{"formula": "rocksalt zinc oxide", "xc": "r²SCAN+rVV10", "effective hole mass mh* along the direction of smallest mass [mₑ]": 0.94, "largest principal effective mass of holes [mₑ]": 0.94, "magnitude of the exchange splitting of the valence band edge [eV]": 0.00, "energy separation between the highest and second-highest valence bands at the VBM k-point [eV]": 0.00, "measured": "ZnO (wurtzite, P63mc): hole mass = 0.59 m_e"}